Calculated properties

CrPSe2S2 [C2/m] by r²SCAN+rVV10 -> band gap pressure coefficient -23.0 meV/GPa, theoretical bandgap volume deformation potential αV 0.59 eV, theoretical rate of change of the minimum vertical gap with the natural logarithm of volume 0.59 eV, logarithmic volume derivative of the magnetic moment 0.16, K 25.6 GPa
C₂₀H₁₈N₈NiS₄ [P-1] by HSE06 -> theoretical band gap Eg 2.06 eV
DyPd2Ga [Pnma], (101) surface by RPBE -> H adsorption energy (RPBE) -0.41 eV
film of rhombohedral Ti₂O₃(01-12) on hexagonal AlN(11-20) by r²SCAN+rVV10 -> shortest nearest-neighbor distance across the interface 1.80 angstrom, interfacial dipole energy -0.433 eV
FeSb₂F₁₂ [P-1] by r²SCAN+U+rVV10 (remark: without LO-TO splitting) -> maximum zone-center phonon frequency (no LO-TO splitting) 704 cm^-1
Ga₄As₃N [P-43m] by HSE06 + SOC -> intrinsic electron or hole concentration at room temperature 1e+19 cm^-3, intrinsic electron or hole concentration at 600 K 2.1e+19 cm^-3, intrinsic electron or hole concentration at 900 K 3.9e+19 cm^-3
CuAg₄Au₅ [P4/mmm] by r²SCAN -> ρλ along the worst axis 11.8 ×10⁻¹⁶ Ω m²
Sc₁₂Ni₆Pd [Im-3] by r²SCAN -> size of the Ni NMR quadrupolar coupling CQ 26.9 MHz, frequency of the uppermost Ni NQR line 15.1 MHz, main component Vzz of the EFG tensor at Pd 0.00 ×10²¹ V/m²
Sc₆SnSb₂Se₃ [C2/m] by r²SCAN -> formation enthalpy -1.38 eV per atom
V₁₂RhPt₃ [Pmmm] by r²SCAN -> ρλ along the worst axis 18.3 ×10⁻¹⁶ Ω m²
LiEuPSe₄ [Ama2] by optB86b-vdW -> formation enthalpy -0.91 eV per atom
Ta₂Nb₅Ga [I4/mmm] by r²SCAN -> C_abs/V of a small sphere in water (400–700 nm) 14 μm²/μm³, C_abs/V of a small sphere in water (700–1350 nm) 3.2 μm²/μm³
ordered Cd₀.₂Zn₀.₈S [P3m1] by r²SCAN -> Bader partial charge averaged over Cd sites 0.92 e, Bader partial charge averaged over Zn sites 0.97 e, Bader partial charge averaged over S sites -0.96 e
Pb₂Si₃C₄Ge [R3m], at 6 GPa by SCAN -> theoretical band gap Eg 0.00 eV
Fe2Pd3Pt2 [C2/m] by r²SCAN -> ρλ along the worst axis 17.2 ×10⁻¹⁶ Ω m², spin polarization P of the electric current 55 %
film of AlB2-type YSi₂(10-10) on tetragonal MoSi₂(001) by r²SCAN+rVV10 -> interface separation energy 2.25 J/m², shortest nearest-neighbor distance across the interface 2.24 angstrom, contact potential difference Φ(YSi₂) − Φ(MoSi₂) -0.03 eV